Crystal, Space group, Method, Remark, Result
SrPdP, P63/mmc, r²SCAN, -, volume of the unit cell 132.2 Å³; number of atoms in the cell 6; volume per atom 22.04 Å³
MnNi3Al2, P4/mmm, PBEsol, -, unit cell volume (6 atoms) 70.54 Å³; volume per atom 11.76 Å³
BaGe7As10P2, P-1, r²SCAN, -, unit cell volume (20 atoms) 481.6 Å³
Na2CoCl4, Fd-3m, r2SCAN+U, -, volume of the unit cell (Z = 8) 1316 Å³; volume per atom 23.50 Å³
Sc2Mn4SiGeC2, Amm2, r2SCAN+rVV10, -, unit cell volume (20 atoms) 259.3 Å³
TaMo2Ga, P4/mmm, r²SCAN, -, unit-cell volume 63.86 Å³; number of atoms in the cell 4
LiLaBi, P63/mmc, r2SCAN+rVV10, -, unit cell volume 162.0 Å³; number of atoms in the cell 6
PbCdTeSe, P4/mmm, PBEsol+D3(BJ), -, volume of the conventional unit cell 108.1 Å³; number of formula units Z 1
Pd5TeSe12, C2/m, r2SCAN+rVV10, -, volume of the unit cell (36 atoms) 780.1 Å³; volume per atom 21.67 Å³
Y3In5S12, P21/m, r²SCAN, -, volume of the unit cell 903.2 Å³; number of formula units Z 2; volume per atom 22.58 Å³
SnInPSe, P3m1, PET-OMAD-S+D3(BJ) (machine-learned potential), -, unit cell volume (Z = 1) 101.2 Å³
LaRuGe, P4/nmm, PET-MAD-S 1.6 (machine-learned potential), -, unit cell volume (6 atoms) 132.7 Å³
K2Cu2TiSe4, Cm, PBE, -, unit cell volume (18 atoms) 482.9 Å³
51R-SiC, -, non-SCC DFTB (tight binding), -, "cell volume V (hexagonal axes, Z = 51) 1075 Å³"
KMn2As2, I4/mmm, r²SCAN, -, unit-cell volume 227.0 Å³; number of atoms in the cell 10
TlCu2InCl6, R-3, PET-OMat-S (machine-learned potential), -, "unit cell volume (hexagonal axes, Z = 3) 861.7 Å³"
half-Heusler LaPtBi, F-43m, PBE, -, volume of the conventional unit cell 338.3 Å³; number of formula units Z 4; volume per atom 28.19 Å³
Cs2MnF5, P4/mmm, r²SCAN, -, volume of the conventional unit cell 175.4 Å³; number of atoms in the cell 8
cubic perovskite BaRuO3, -, r²SCAN, doubtful, volume of the unit cell (5 atoms) 65.01 Å³; volume per atom 13.00 Å³
Ni3SeO6, R3, PET-OMat-S (machine-learned potential), not the ground state, "unit cell volume (hexagonal axes, 30 atoms) 301.6 Å³"
Pd3MgIn2, P-3m1, PBEsol, -, cell volume V (6 atoms) 99.75 Å³; volume per atom 16.62 Å³
KLa2FeO6, R-3, CHGNet 0.3.0+D3(BJ) (machine-learned potential), -, conventional cell volume (hexagonal axes) 434.7 Å³; number of atoms in the cell 30
ZrTiBi, P4/nmm, r²SCAN, -, unit cell volume (Z = 2) 130.6 Å³; volume per atom 21.76 Å³
SiSe, Imma, r2SCAN+rVV10, -, unit cell volume (Z = 4) 210.3 Å³